Simulation summary

Within r²SCAN, Mo<sub>2</sub>As<sub>3</sub> (C2/m, No. 12) (-2% [001] uniaxial strain) is found to have a longest distance from As to its first shell of neighbours of 2.599 Å and a mean transverse strain of 0.505 %.